Crystal & Symmetry & Functional & Cutoff MFP giving half of the total lattice thermal conductivity at 300 K by the BTE with the HSE06 hybrid functional [nm] & 4-phonon scattering normalised by total scattering for heat-transporting modes at 300 K (phonon Boltzmann equation, HSE06 hybrid DFT) [%] \\
\hline
Y$_2$CTe & No. 194 & DFT-HSE06 & 16.0 & 6.7 \\